{"compound": "Ti2ZnIn", "space_group": "No. 123", "system": "gap: HSE06, wavelength: 248, period: 100, width: 30, height: 150", "method": "Meep, on PBEsol", "wire-grid extinction ratio at 248 nm [dB]": 33.8, "wire-grid transmittance at 248 nm [%]": 46}
{"compound": "ThCr2Si2-type KNi2Se2", "space_group": "I4/mmm", "method": "Meep, on r2SCAN", "wire-grid extinction ratio at 248 nm [dB]": 25.6, "wire-grid transmittance at 248 nm [%]": 47}